compound & symmetry & method & result \\
\hline
RhNi2Mo & Pmm2 & r²SCAN & conventional cell volume (8 atoms) 100.0 Å³ \\
LiNa3O2 & R-3m & LDA & unit cell volume (hexagonal axes) 310.1 Å³; number of formula units Z 3 \\
Pt2YKSb2 & Pmm2 & PBE & cell volume 146.7 Å³; number of atoms in the cell 6; volume per atom 24.44 Å³ \\
AlN & F-43m & MEAM (force field) & volume of the conventional unit cell (8 atoms) 83.17 Å³ \\
ordered Ta0.5Nb0.5C & Cm & r²SCAN & volume of the conventional unit cell (24 atoms) 268.8 Å³; volume per atom 11.20 Å³ \\
Pb2TeS & P4/mmm & r²SCAN & unit-cell volume 124.6 Å³; number of atoms in the cell 4 \\
Pt3Cd & Pm-3m & r²SCAN & cell volume V 64.16 Å³; number of atoms in the cell 4 \\
Ni2ScYMg & I-4m2 & HSE06 & cell volume V (Z = 2) 189.8 Å³ \\
cubic perovskite CdCsF3 & Pm-3m & PBEsol & unit cell volume (5 atoms) 88.58 Å³ \\
hexagonal Na3Sb & P63/mmc & PBEsol & cell volume 231.8 Å³; number of atoms in the cell 8; volume per atom 28.97 Å³ \\
Au3Pd2Ba & P6/mmm & r²SCAN & volume of the conventional unit cell (6 atoms) 125.2 Å³; volume per atom 20.87 Å³ \\
mixed-valence perovskite AuCsI3 & - & SevenNet-l3i5 (machine-learned potential) & volume of the conventional unit cell (20 atoms) 887.0 Å³ \\
SnZnCsBr5 & C2/c & r2SCAN+rVV10 & volume of the conventional unit cell (32 atoms) 1172 Å³; volume per atom 36.64 Å³ \\
ordered Si0.5Ge0.5O2 & Cc & PBEsol & unit cell volume 374.8 Å³; number of atoms in the cell 24 \\
SnBiBaTlTe5 & Cmc21 & r2SCAN+rVV10 & volume of the conventional unit cell (36 atoms) 1302 Å³; volume per atom 36.17 Å³ \\
CsHf12B16Bi7 & P3m1 & r²SCAN & cell volume V 637.2 Å³; number of atoms in the cell 36 \\
GeTe2 & Pbcn & PBEsol & unit cell volume 345.9 Å³; number of formula units Z 4 \\
AuIr2La2 & Immm & PET-OMat-S (machine-learned potential) & volume of the unit cell 230.4 Å³; number of atoms in the cell 10 \\
PdF2 & P3121 & r²SCAN & conventional cell volume 136.9 Å³; number of atoms in the cell 9 \\
HfZr2S2Se4 & Cm & rVV10 & cell volume V 449.9 Å³; number of formula units Z 2; volume per atom 25.00 Å³ \\
Fe4CrLu2Ca3C10 & Amm2 & PBEsol & cell volume V 477.2 Å³; number of formula units Z 2; volume per atom 11.93 Å³ \\
CsPbF3 & Amm2 & SevenNet-0 (machine-learned potential) & unit-cell volume (Z = 4) 462.4 Å³ \\
L21 AlRu2Ti & - & rVV10 & unit-cell volume 229.4 Å³; number of atoms in the cell 16 \\
SnIn2FeO6 & R3 & r²SCAN & conventional cell volume (hexagonal axes, Z = 3) 364.6 Å³; volume per atom 12.15 Å³ \\